Calculated properties

Al<sub>5</sub>O<sub>9</sub>B (Cmc2<sub>1</sub>) by HSE → formation energy -3.1 eV per atom
La in place of Ni at the interface of NiSi2(001) on Si(001), 1.69×10¹⁴ per cm² by r²SCAN (remark: another sort of site lies lower; the Fermi level reaches a band edge; a lone dopant may differ; an idealized interface; this method failed its lab check) → shift of the electron barrier (doped less clean) -0.26 eV
CaCu3Ge (P4mm) by r²SCAN → formation energy -0.2 eV per atom
Ru<sub>6</sub>Th<sub>2</sub>C<sub>5</sub> (P4/mbm) by r²SCAN → field gradient Vzz (Th) -12.3 ×10²¹ V/m², field gradient's asymmetry (Th) 0.27, quadrupole coupling size (Th) 926 MHz, highest NQR line (Th) 274 MHz